Computed values

## Zr3Hf4N8 (C2/m, No. 12)
DFT-r2SCAN results
shear modulus G: 172 GPa
E-modulus: 417 GPa

## MnRh5In4 (P4/mmm)
DFT-r2SCAN results
local magnetic moment on Mn: 4.04 μB

## SrCrF5 (P212121)
r²SCAN+U shifted to the HSE06 gap results
absorption threshold for vertical transitions at α = 1 μm⁻¹: 5.85 eV
calculated E_onset − Eg: 0.04 eV
absorption threshold for vertical transitions at α = 10 μm⁻¹: 8.28 eV
direct absorption coefficient at 589 nm: 0.00 per μm
ideal solar cell efficiency for a 0.5 μm thick absorber with direct absorption only: 0.0 %

## K5InS4 (Pbca), temperature: 300
r²SCAN+rVV10 results
four-phonon (4ph) share of scattering among the phonons responsible for heat transport at 300 K from the Peierls–Boltzmann equation in r2SCAN: 10.3 %
Λ at κ_cum/κL = 0.5 (r2SCAN phonon BTE, 300 K): 9.6 nm

## Li8Ta2O9 (P-1), interstitial Li, in the growth that favours it most
r²SCAN with HSE06 band edges results
remark: further charges may be stable
formation energy for EF in the middle of the band gap: -0.23 eV

## HfMnSr2O6 (Fm-3m, No. 225)
r²SCAN+U results
calculated Eg: 2.32 eV

## Al2Pt3Ti (Pmmm, No. 47)
DFT-r2SCAN results
density of states at the Fermi level with spin-orbit coupling: 0.41 per eV per atom
E_coh with spin-orbit coupling: 5.54 eV per atom

## RhLaP2 (R-3m, No. 166)
DFT-r2SCAN results
n(La 5d) per atom summed over filled states: 2.2
n(La 4f) per atom summed over filled states: 0.3
DOS-weighted average of E − EF over occupied La 4f states: -2.15 eV
n(Rh 4d) per atom summed over filled states: 8.2
DOS-weighted average of E − EF over occupied Rh 4d states: -3.63 eV
n(P 3p) per atom summed over filled states: 3.5